DFT results

r²SCAN+rVV10 with HSE06 band edges predicts that a hexagonal WSe$_{2}$(0001)/rhombohedral ScCl$_{3}$(0001) stack has a valence band offset (film relative to the substrate) of 3.98 eV and a conduction band offset (film relative to the substrate) of 0.25 eV.
DFT-r2SCAN gives Tl$_{2}$PbCu(NO$_{2}$)$_{6}$ (Fmmm) a formation enthalpy of -0.4 eV/atom.
DFT-r2SCAN gives the (11-20) facet of HgGa$_{4}$Sb$_{4}$Te (R3m) (remark: on (11−20), with the saddle 0.27 eV below the gas) a r2SCAN H$_{2}$S(g) dissociative chemisorption barrier of 0.00 eV.
r²SCAN+rVV10 predicts that Ti$_{3}$Te$_{7}$ (C2/m) has a formation enthalpy of -0.7 eV/atom.
r²SCAN+rVV10 gives a tetragonal AgInS$_{2}$(110)/cubic ZnSe(110) stack (remark: not checked against measurements) a valence band offset (film relative to the substrate) of 0.04 eV and a conduction band offset (film relative to the substrate) of -0.94 eV.
DFT-r2SCAN gives R-Nb$_{2}$O$_{5}$ a direction-averaged hole mass m$_{h}$ (harmonic mean) of 1.929 m0.
DFT-r2SCAN predicts that HoNi3B2 (P6/mmm) (remark: not the ground state) has a formation enthalpy of -0.4 eV/atom.
r²SCAN+U gives the (010) facet of Ca$_{2}$TaVO$_{6}$ (P2$_{1}$/c) (terminated by 2 O over Ca) a filled surface-state level above E$_{v}$ of 0.39 eV and a direction-averaged surface stress (tensile positive) of 0.6 N/m.
r²SCAN+rVV10 predicts that La$_{3}$RuTe (Pnma) has a formation enthalpy of -0.9 eV/atom.
MACE-MPA-0 (machine-learned potential) predicts that Sc$_{4}$ZrCu$_{5}$ (P4/mmm) has a G$_{VRH}$ of 41.09 GPa, a Young's modulus (Voigt–Reuss–Hill average) of 106.1 GPa, a C$_{11}$ of 127.7 GPa, a C$_{12}$ of 59.66 GPa, a C$_{13}$ of 63.24 GPa and a C$_{33}$ of 132.8 GPa.
r²SCAN+U+rVV10 predicts that FeAuCl5 (P-1) has a N_3d(E$_{F}$) of Fe in states/(eV·Fe atom) of 0.013, a N_5d(E$_{F}$) of Au in states/(eV·Au atom) of 0.11 and a N_3p(E$_{F}$) of Cl in states/(eV·Cl atom) of 0.030.
DFT-r2SCAN predicts that SrCd$_{2}$As$_{2}$ (P-3m1) has a computed band gap of 0.7 eV.
DFT-r2SCAN gives Hf$_{3}$Zr$_{3}$GeSb$_{2}$ (P-62m) a N_5d(E$_{F}$) of Hf in states/(eV·Hf atom) of 0.32, a N_4d(E$_{F}$) of Zr in states/(eV·Zr atom) of 0.37, a N_4s(E$_{F}$) of Ge in states/(eV·Ge atom) of 0.006, a N_4p(E$_{F}$) of Ge in states/(eV·Ge atom) of 0.041, a N_5s(E$_{F}$) of Sb in states/(eV·Sb atom) of 0.002 and a N_5p(E$_{F}$) of Sb in states/(eV·Sb atom) of 0.044.
r²SCAN+rVV10 gives Ag$_{2}$BeSiS$_{4}$ (Pc) a formation enthalpy of -0.7 eV/atom.
DFT-HSE06 predicts that GaSiO$_{3}$ (P-31m) has a computed smallest valence-to-conduction band gap at the same k-point of 5.446 eV.
r²SCAN with spin–orbit coupling predicts that n-type carriers in CaLa$_{4}$Cu$_{6}$S$_{10}$ (P-1) has a maximum PF/τ at 300 K of 11 ×10¹⁰ W/(m K² s), a maximum PF/τ at 600 K of 17 ×10¹⁰ W/(m K² s) and a maximum PF/τ at 900 K of 20 ×10¹⁰ W/(m K² s).
DFT-r2SCAN gives GdFe$_{3}$Si$_{2}$ (P6/mmm) a maximum magnetic moment on an individual atom of 7.09 Bohr magnetons, a saturation magnetisation μ_0M_s of 0.00 T, an absolute value of the spin polarization at E$_{F}$ of 0.00 % and an E(lowest non-FM order) − E(FM) of -114 meV per magnetic atom.
PET-OMat-S+D3(BJ) (machine-learned potential) predicts that ordered Rb$_{0.5}$K$_{2.5}$P (P3m1) ((0001) in-plane biaxial strain of +1.5%) has a lowest zone-centre optic mode frequency (negative when imaginary) of 50.70 cm-1.
MACE-MPA-0+D3(BJ) (machine-learned potential) gives ordered CdSn$_{0.5}$Ge$_{0.5}$P$_{2}$ (I-4) ((100) in-plane biaxial strain of +1.2%) (remark: without LO-TO splitting) a top zone-centre optical mode of 338 cm-1.
DFT-r2SCAN gives LaMo$_{2}$SbO$_{9}$ (C2/c) a closest Mo–O contact distance of 1.74 Å, a closest Sb–O contact distance of 1.99 Å and a closest La–O contact distance of 2.45 Å.
DFT-r2SCAN predicts that CaMg$_{2}$(CO$_{3}$)$_{3}$ (Cc) has a high-frequency dielectric constant ε$_{∞}$ (r2SCAN) of 2.64.
DFT-r2SCAN gives CaPd$_{5}$P$_{2}$ (Immm) a reflectance at 450 nm of 43 %, a reflectance at 550 nm of 48 %, a reflectance at 633 nm of 49 % and a reflectance at 650 nm of 50 %.
DFT-r2SCAN gives La$_{8}$AuAl$_{2}$ (C2/m) a closest La–Au contact distance of 3.14 Å and a closest La–Al contact distance of 3.24 Å.
r²SCAN shifted to the HSE06 gap predicts that Al$_{2}$UO$_{6}$ (C2/m) has a refractive index at 589 nm for light polarized along a of 2.14, a refractive index along c* at a wavelength of 589 nm of 2.32 and a n (E ∥ b, λ = 589 nm) of 2.41.